DFT results

Formula; Symmetry; Theory; Remark; Result
tetragonal TlAuS2; P4/mbm; DFT-HSE06; -; net moment m per formula unit 0.00 μ_B
CrMn3P4; Pm; DFT-PBEsol; other calculations of this phase find no net moment; magnetic moment 3.08 μB/formula unit
orthorhombic Gd2GaSbO7; Imma; DFT-r2SCAN; -; total spin moment 0.00 μB per formula unit
tetragonal Ni5Pt2Cu; I4/mmm; DFT-r2SCAN; -; total spin moment 4.21 μB per formula unit
hexagonal Zn5Al; P6_3/mmc; DFT-PBEsol; -; total spin moment 0.00 μB/formula unit
hexagonal HgSi2O4; P6/mmm; r2SCAN+rVV10; -; magnetic moment per formula unit 0.00 μB
orthorhombic MnSeO3; Pnma; DFT-r2SCAN; -; total spin moment 0.00 μB per formula unit
monoclinic RbRhOF4; C2/m; r2SCAN+rVV10; -; total magnetic moment 0.00 μB/formula unit
ScCo3SiC; P6/mmm; DFT-r2SCAN; -; magnetic moment 0.00 μB/formula unit
cubic Sr2MnVO6; Fm-3m; DFT-PBEsol; "doubtful; other calculations of this phase find no net moment"; M_tot 2.05 μB per formula unit
LuCo3B2; P6/mmm; DFT-r2SCAN; -; net moment per formula unit 0.29 μB
trigonal TlSrUCl6; P-31c; r2SCAN+U; -; net moment m per formula unit 3.00 μ_B
tetragonal TaCo2Ga; I4/mmm; DFT-HSE06; another spin order may be lower; total spin moment 2.02 μB per formula unit
tetragonal Ni9Al2Ge; P4/mmm; DFT-r2SCAN; another spin order may be lower; net moment 2.18 μB/formula unit
rhombohedral ZrNb2MnFe4; R3m; DFT-r2SCAN; the magnetic order is undecided; total spin moment 9.65 μB/formula unit
triclinic AuGe7V16O48; P-1; r2SCAN+U; the magnetic order is undecided; total spin moment per formula unit 9.00 μB
trigonal Mg2B; P-3m1; DFT-r2SCAN; -; total magnetic moment 0.00 μB per formula unit
orthorhombic BaPd2Zn2; Fddd; DFT-r2SCAN; -; net magnetic moment 0.00 μB/formula unit
rhombohedral NaCoAsO4; R-3; DFT-r2SCAN; -; total magnetic moment 3.00 μB per formula unit
orthorhombic SrZn2; Imma; DFT-r2SCAN; -; M_tot 0.00 μB per formula unit
tetragonal LiSr2AlSi2; P-4m2; DFT-PBE; -; net magnetic moment 0.00 μB/formula unit
monoclinic Ca2NiRuO6; C2/m; r2SCAN+U; -; net moment m per formula unit 4.0 μ_B
CoFeSe2; P-4m2; r2SCAN+rVV10; -; total magnetic moment 0.00 μB per formula unit
orthorhombic Y3InS; Cmcm; r2SCAN+rVV10; -; net moment per formula unit 0.00 μB